First-principles data

1. AuP (Imma), 600 K: DFT-r2SCAN phonon frequency below which 50% of the heat is carried 41 cm^-1, phonon frequency below which 90% of the heat is carried 196 cm^-1
2. BeTa (Cmcm): v2-sregTM theoretical energy gap 0.00 eV
3. LiBe2PH2 (P21/m): DFT-r2SCAN ⟨V<sub>Bader</sub>⟩(Li) 3.9 Å3, ⟨V<sub>Bader</sub>⟩(Be) 2.0 Å3, ⟨V<sub>Bader</sub>⟩(P) 37.6 Å3, ⟨V<sub>Bader</sub>⟩(H) 12.4 Å3
4. HgZnSe<sub>2</sub> (Pmn2<sub>1</sub>): r2SCAN + spin-orbit coupling (remark: The undoped crystal's own electrons and holes change the coefficient by 10 μV/K or more up to 10¹⁸ per cm³ at 600 K and up to 10¹⁹ at 900 K, and the second set's often at heavier doping and lower temperature too. Those values, of which some even have their sign reversed, hang on the gap, and on giving electrons and holes the same relaxation time. r2SCAN usually makes a gap too narrow. HSE06 gives these bands a gap of 0.81 eV) Seebeck coefficient S<sub>c</sub> of the undoped material at room temperature -524 μV/K, Seebeck coefficient S<sub>c</sub> of the undoped material at 600 K -273 μV/K, Seebeck coefficient S<sub>c</sub> of the undoped material at 900 K -194 μV/K
5. Cs<sub>2</sub>Ga<sub>6</sub>Ge<sub>3</sub>Te<sub>14</sub> (P-3m1): r2SCAN+rVV10 largest principal value of the r2SCAN BTE lattice thermal conductivity tensor at room temperature 0.62 W m⁻¹ K⁻¹
6. samarium iodate (Sm(IO<sub>3</sub>)<sub>3</sub>) (P2<sub>1</sub>/c), Cl<sub>O</sub>, 4e (0.36, 0.66, 0.05): DFT-HSE06 (remark: 4f levels left out) (+/0) level relative to the valence band maximum 2.08 eV, donor ionization energy (+/0) 2.91 eV, acceptor ionization energy (0/-) 3.08 eV, (0/-) level's depth below the conduction band minimum 1.92 eV
7. Ba<sub>3</sub>LaFe<sub>2</sub>O<sub>9</sub> (P-3m1): r2SCAN+U V<sub>zz</sub> at the La nucleus -4.79 ×10²¹ V/m², lanthanum electric field gradient (EFG) asymmetry parameter 0.00, absolute value of the nuclear quadrupole coupling constant of lanthanum 23.9 MHz, position of the highest-frequency peak in the lanthanum NQR spectrum 5.12 MHz, V<sub>zz</sub> at the Fe nucleus 0.69 ×10²¹ V/m², iron electric field gradient (EFG) asymmetry parameter 0.00
8. MgNi<sub>2</sub>In<sub>4</sub> (R-3m): DFT-r2SCAN wavelength at the reflectance minimum 570 nm, reflectance at the dip 53 %
9. LuFCl<sub>2</sub> (C2/c): SCAN0 theoretical direct band gap 7.527 eV
10. FePt<sub>2</sub>Cu (I4/mmm): DFT-r2SCAN density 15.45 g/cm^3, E<sub>compound</sub> − E<sub>competing</sub> phases -53 meV/atom, atomization energy per atom 5.31 eV atom⁻¹, DOS at E<sub>F</sub> 0.40 per eV per atom; vs experiment: FePt2Cu (tulameenite, P4/mmm): density = 14.9 g/cm³
11. CaRh<sub>3</sub>Sn<sub>2</sub> (P6/mmm): DFT-r2SCAN real part of the dielectric function at 633 nm -9.9, ε<sub>2</sub> at 633 nm 14
12. LaZn<sub>3</sub>Ga<sub>2</sub> (C2/m): DFT-r2SCAN La 5d partial density of states at the Fermi level per eV per La atom 0.49, La 4f partial density of states at the Fermi level per eV per La atom 0.068, Zn 3d partial density of states at the Fermi level per eV per Zn atom 0.007, Ga 4s partial density of states at the Fermi level per eV per Ga atom 0.012, Ga 4p partial density of states at the Fermi level per eV per Ga atom 0.22
13. CuAuS<sub>4</sub> (P2/c): DFT-r2SCAN (remark: may be too low, without LO-TO splitting) high-frequency edge of the phonon DOS 465 cm^-1
14. Sr3Mg3Ag8 (Immm): DFT-r2SCAN L* 90, a* (CIELAB colour) 0.00, b* (CIELAB color) 2, CIELAB chroma 2
15. FeRuP<sub>4</sub> (P2/m): r2SCAN + spin-orbit coupling (remark: The undoped crystal's own electrons and holes change the coefficient by 10 μV/K or more up to 10¹⁹ per cm³ at 600 K and up to 10²⁰ at 900 K, and the second set's often at heavier doping and lower temperature too. Those values hang on the gap, and on giving electrons and holes the same relaxation time. r2SCAN usually makes a gap too narrow. HSE06 gives these bands a gap of 1.11 eV) Seebeck coefficient S of the undoped material in its most conductive direction at room temperature -20 μV/K, Seebeck coefficient S of the undoped material in its most conductive direction at 600 K -28 μV/K, Seebeck coefficient S of the undoped material in its most conductive direction at 900 K 8 μV/K, intrinsic Seebeck coefficient along the second most conductive axis at room temperature 567 μV/K, intrinsic Seebeck coefficient along the second most conductive axis at 600 K 285 μV/K, intrinsic Seebeck coefficient along the second most conductive axis at 900 K 154 μV/K
16. CsCr5Se8 (C2/m): DFT-r2SCAN C46 7.4 GPa
17. scheelite-type scandium vanadate (I4<sub>1</sub>/a): DFT-r2SCAN average ħω_LO 78 meV
18. BN (P63/mmc): dielectric-dependent hybrid r2SCAN theoretical energy gap 6.66 eV; vs experiment: BN (h-BN, P63/mmc): band gap = 5.97 eV (approximate)
19. rhombohedral PtCoO<sub>2</sub> (0001) on hexagonal CuAlO<sub>2</sub> (11-20): r2SCAN+rVV10 (remark: this method failed a lab check: work of separation) work of separation per unit area 2.68 J m⁻²
20. Er2Au (Pnma): DFT-r2SCAN mean atomic volume 25.1 Å³/atom
21. Si<sub>2</sub>N<sub>2</sub>O (010) (sinoite structure)–CuAu (101) interface: r2SCAN+rVV10 with HSE06 band edges n-type barrier height 4.17 eV
22. Th3P4 (I-43d): DFT-r2SCAN mean Th on-site force constant 150 N/m, mean P on-site force constant 111 N/m
23. NaSmCoWO<sub>6</sub> (P2<sub>1</sub>): r2SCAN+U shifted to the HSE06 gap RI at 589 nm (11° from the c axis) 2.17, refractive index at 589 nm in a direction 10° from the a axis 2.22, index of refraction along b at a wavelength of 589 nm 2.24
24. β-Al0.25In0.25Ga1.5O3/β-Al1.5In0.5O3 on β-Al0.25In0.25Ga1.5O3(−201): a dielectric-dependent hybrid + spin-orbit coupling (remark: this method failed a lab check: barrier for holes) valence-band edge of β-Al<sub>0.25</sub>In<sub>0.25</sub>Ga<sub>1.5</sub>O<sub>3</sub> above that of β-Al<sub>1.5</sub>In<sub>0.5</sub>O<sub>3</sub> 0.216 eV
25. NbV2Mn4Ga (I4/mmm): DFT-r2SCAN magnetic moment 0.52 μB per atom
26. PtSSe (P-3m1): r2SCAN+D3(BJ) min. optical phonon freq. at Γ (imag. as negative) 32.19 cm^-1
27. MgCdZn<sub>2</sub>O<sub>4</sub> (Pm), (010) in-plane biaxial strain of +2%: DFT-PBEsol (remark: without LO-TO splitting) ω<sub>max</sub>(Γ) 568 cm^-1
28. Mg<sub>3</sub>PtAg (Cmcm): DFT-r2SCAN nearest-neighbour bond length d(Mg–Pt) 2.72 angstrom, nearest-neighbour bond length d(Mg–Ag) 2.75 angstrom
29. Y6Si2Se3S (C2/m): DFT-r2SCAN real part of the dielectric function at 633 nm 4.1, ε<sub>2</sub> at 633 nm 8.5
30. IrNb<sub>4</sub>Se<sub>10</sub> (P-1): r2SCAN+rVV10 E<sub>f</sub> -0.84 eV atom⁻¹
31. Ag<sub>5</sub>SeF<sub>2</sub> (Cm): DFT-r2SCAN R(450 nm) 29 %, R(550 nm) 30 %, R(633 nm) 39 %, R(650 nm) 39 %
32. AgZnGaS<sub>3</sub> (Cm), (001) in-plane biaxial strain of -1%: DFT-PBEsol (remark: doubtful) m<sub>h</sub>* (harmonic average over directions) 1.005 m_0